Computed values

1. CaPb2WO6 [C2/m, monoclinic]: HSE06 (remark: doubtful: the cell and its end members may not have kept one structure) energy of mixing from Ca3WO6 and Pb3WO6 in the C2/m structure -38.81 meV/atom